crystal, symmetry, theory, result
Ir₄ScSr₂Ge₃, "P4̄m2, no. 115", DFT (r2SCAN), mean Sr Bader volume 17.1 Å^3; mean Sc Bader volume 10.8 Å^3; mean Ir Bader volume 24.6 Å^3; mean Ge Bader volume 16.6 Å^3
Au₄Mg₂YCa, "R3̄m, no. 166", DFT (r2SCAN), mean Ca Bader volume 12.5 Å^3; mean Y Bader volume 14.4 Å^3; mean Mg Bader volume 6.8 Å^3; mean Au Bader volume 31.1 Å^3
trititanium pentoxide, "P2/c, no. 13", r2SCAN+U, mean Ti Bader volume 7.8 Å^3; mean O Bader volume 12.8 Å^3
LaSbP2, Cm, DFT (r2SCAN), mean La Bader volume 21.3 Å^3; mean Sb Bader volume 24.8 Å^3; mean P Bader volume 26.5 Å^3
Ga₃Sc₉O₂, "P3̄m1, no. 164", DFT (r2SCAN), mean Sc Bader volume 13.3 Å^3; mean Ga Bader volume 33.9 Å^3; mean O Bader volume 11.9 Å^3
C₁₅H₁₂MoN₂O₆, "P1̄, no. 2", r2SCAN+rVV10, mean N Bader volume 12.9 Å^3; mean H Bader volume 6.0 Å^3; mean Mo Bader volume 9.5 Å^3; mean C Bader volume 9.6 Å^3; mean O Bader volume 16.1 Å^3
La6InGe2, Immm, DFT (r2SCAN), mean La Bader volume 30.6 Å^3; mean In Bader volume 44.0 Å^3; mean Ge Bader volume 30.4 Å^3
MnWNb₁₄, "P4/mmm, no. 123", DFT (r2SCAN), mean Nb Bader volume 17.5 Å^3; mean W Bader volume 21.0 Å^3; mean Mn Bader volume 16.5 Å^3
CaSnRuO6, P-31c, DFT (r2SCAN), mean Ca Bader volume 12.3 Å^3; mean Sn Bader volume 10.2 Å^3; mean Ru Bader volume 9.4 Å^3; mean O Bader volume 14.4 Å^3
alluaudite-like NaCo₃H₂P₃O₁₂, -, r2SCAN+U, mean Na Bader volume 8.3 Å^3; mean Co Bader volume 9.4 Å^3; mean H Bader volume 1.2 Å^3; mean P Bader volume 2.8 Å^3; mean O Bader volume 13.9 Å^3
Y2CuAu3Ge4, P-4m2, DFT (r2SCAN), mean Y Bader volume 16.3 Å^3; mean Cu Bader volume 14.1 Å^3; mean Au Bader volume 24.3 Å^3; mean Ge Bader volume 18.2 Å^3
GaCsH₄, "Pnma, no. 62", DFT (r2SCAN), mean Cs Bader volume 40.1 Å^3; mean Ga Bader volume 17.6 Å^3; mean H Bader volume 14.0 Å^3
Ra₂B₂O₅, "P1̄, no. 2", DFT (r2SCAN), mean Ra Bader volume 29.2 Å^3; mean B Bader volume 1.8 Å^3; mean O Bader volume 17.6 Å^3
Ir₂B₃, "C2/m, no. 12", DFT (r2SCAN), mean Ir Bader volume 16.0 Å^3; mean B Bader volume 6.1 Å^3
FeRbCl₃, "C2/c, no. 15", r2SCAN+U, mean Rb Bader volume 29.0 Å^3; mean Fe Bader volume 10.6 Å^3; mean Cl Bader volume 30.6 Å^3
TiPd2, I4/mmm, DFT (r2SCAN), mean Ti Bader volume 9.6 Å^3; mean Pd Bader volume 18.1 Å^3
CuYPO, "P4/nmm, no. 129", DFT (r2SCAN), mean Y Bader volume 13.3 Å^3; mean Cu Bader volume 12.4 Å^3; mean P Bader volume 22.7 Å^3; mean O Bader volume 12.6 Å^3
Bi₂Se₂S, "R3m, no. 160", r2SCAN+rVV10, mean Bi Bader volume 23.6 Å^3; mean Se Bader volume 31.5 Å^3; mean S Bader volume 30.3 Å^3
AlTbTeO₆, "P312, no. 149", DFT (r2SCAN), mean Tb Bader volume 14.3 Å^3; mean Al Bader volume 3.2 Å^3; mean Te Bader volume 8.3 Å^3; mean O Bader volume 13.6 Å^3
CoZn₃Ca₈Si₈O₂₈, "P4̄, no. 81", r2SCAN+U, mean Ca Bader volume 12.4 Å^3; mean Zn Bader volume 10.0 Å^3; mean Co Bader volume 10.7 Å^3; mean Si Bader volume 2.9 Å^3; mean O Bader volume 16.0 Å^3
SnNi₅B, "P4/mmm, no. 123", DFT (r2SCAN), mean Ni Bader volume 11.2 Å^3; mean Sn Bader volume 14.3 Å^3; mean B Bader volume 8.0 Å^3
In₃RhMgCa, "Pmma, no. 51", DFT (r2SCAN), mean Ca Bader volume 15.2 Å^3; mean Mg Bader volume 6.6 Å^3; mean Rh Bader volume 25.5 Å^3; mean In Bader volume 28.8 Å^3
Sn₃Hf₂Sc₄C₃, "C2/c, no. 15", DFT (r2SCAN), mean Sc Bader volume 10.8 Å^3; mean Hf Bader volume 14.1 Å^3; mean Sn Bader volume 31.0 Å^3; mean C Bader volume 16.7 Å^3
Au₄La₃Si₄, "Immm, no. 71", DFT (r2SCAN), mean La Bader volume 21.9 Å^3; mean Au Bader volume 24.7 Å^3; mean Si Bader volume 18.3 Å^3
AuNi₄Sc, "F4̄3m, no. 216", DFT (r2SCAN), mean Sc Bader volume 9.8 Å^3; mean Ni Bader volume 12.0 Å^3; mean Au Bader volume 19.5 Å^3
thallium tantalum selenide, "I4̄3m, no. 217", r2SCAN+rVV10, mean Tl Bader volume 30.4 Å^3; mean Ta Bader volume 15.9 Å^3; mean Se Bader volume 34.2 Å^3
Mn₃Tm₂Si₅, "P4/mnc, no. 128", DFT (r2SCAN), mean Tm Bader volume 14.4 Å^3; mean Mn Bader volume 12.2 Å^3; mean Si Bader volume 17.0 Å^3
SnGaAgSc, "Pmmm, no. 47", DFT (r2SCAN), mean Sc Bader volume 11.9 Å^3; mean Ag Bader volume 21.0 Å^3; mean Ga Bader volume 20.1 Å^3; mean Sn Bader volume 24.8 Å^3
ZnTm₂BaO₅, "Pnma, no. 62", DFT (r2SCAN), mean Ba Bader volume 22.2 Å^3; mean Tm Bader volume 11.9 Å^3; mean Zn Bader volume 9.2 Å^3; mean O Bader volume 12.9 Å^3
Mn2Os(CN)6, P-31m, DFT (r2SCAN), mean Mn Bader volume 10.5 Å^3; mean Os Bader volume 14.1 Å^3; mean C Bader volume 10.8 Å^3; mean N Bader volume 18.1 Å^3
ZrPt5Zn4, P4/mmm, DFT (r2SCAN), mean Zr Bader volume 13.1 Å^3; mean Pt Bader volume 19.2 Å^3; mean Zn Bader volume 10.0 Å^3
ScZr2TiCo2, Ibam, DFT (r2SCAN), mean Sc Bader volume 11.5 Å^3; mean Zr Bader volume 17.8 Å^3; mean Ti Bader volume 11.4 Å^3; mean Co Bader volume 23.8 Å^3